Calculated properties

When SrFe2C2 (I4/mmm, tetragonal) is calculated with r2SCAN meta-GGA, the interband contribution to ε_2 at 3 eV is 6.5 and the interband contribution to ε_2 at 5 eV is 8.2.